Computed values

crystal & space group & theory & result \\
\hline
YCuSTe & P2$_1$/c, monoclinic & DFT-PBEsol & cell volume (16 atoms) 331.9 Å³ \\
K4Li4SSeTe2 & No. 107 & DFT (r2SCAN) & unit cell volume 636.1 Å³; number of formula units Z 2 \\
LaPd & Pnma, orthorhombic & BEEF-vdW & unit-cell volume (8 atoms) 211.3 Å³; volume per atom 26.41 Å³ \\
1T-PtSe2 & P-3m1 & PBE+D3(BJ) & cell volume V (3 atoms) 59.36 Å³ \\
TiNb$_4$N$_5$ & C2/m, monoclinic & DFT (r2SCAN) & volume of the conventional unit cell 210.7 Å³; number of formula units Z 2; volume per atom 10.53 Å³ \\
Hf$_2$BiH & P4/nmm, tetragonal & r2SCAN+rVV10 & volume of the conventional unit cell (8 atoms) 158.5 Å³; volume per atom 19.81 Å³ \\
AsTe & Fm$\bar{3}$m, cubic & DFT-PBEsol & unit-cell volume 199.7 Å³; number of formula units Z 4; volume per atom 24.96 Å³ \\
GaAlO$_3$ & R$\bar{3}$, rhombohedral & MACE-MPA-0 (machine-learned potential) & unit cell volume (hexagonal axes) 280.2 Å³; number of formula units Z 6 \\
Sc$_3$IrGa$_2$AlGe$_2$ & Amm2, orthorhombic & MS-B86bl & cell volume 315.4 Å³; number of formula units Z 2; volume per atom 17.52 Å³ \\
Sr$_6$CuFe$_2$WO$_{14}$ & C2, monoclinic & r2SCAN+U & unit cell volume (48 atoms) 617.8 Å³ \\
face-centered cubic gold & - & DFT-PBE & unit cell volume 71.78 Å³; number of atoms in the cell 4 \\
SrCaCuO$_2$F$_2$ & Cmcm, orthorhombic & DFT-PBEsol & volume of the unit cell 368.8 Å³; number of atoms in the cell 28 \\
Mg$_2$Be$_4$S$_3$Se$_3$ & P3m1, trigonal & hybrid DFT (HSE06) & unit cell volume (12 atoms) 220.9 Å³ \\
KMo$_3$S$_3$ & P6$_3$/m, hexagonal & PET-OMAD-S (machine-learned potential) & cell volume (Z = 2) 292.9 Å³ \\
Rb$_3$TaPo$_3$Se & R3m, rhombohedral & r2SCAN+rVV10 & volume of the conventional unit cell (hexagonal axes, 24 atoms) 1009 Å³ \\
Ba$_6$PtTi$_5$O$_{18}$ & P3m1, trigonal & r2SCAN+rVV10 & volume of the unit cell 396.0 Å³; number of formula units Z 1 \\